Computed values

| Crystal | Space group | Case | Functional | c-axis lattice thermal conductivity at 300 K from the Boltzmann transport equation with r2SCAN+U [W/(m·K)] |
|---|---|---|---|---|
| NaCuO2 (sodium copper oxide) | C2/m | temperature: 300 | r2SCAN+U | 7.53 |
| CuTaO3 (copper tantalum oxide) | C2/m | temperature: 300 | r2SCAN+U | 3.35 |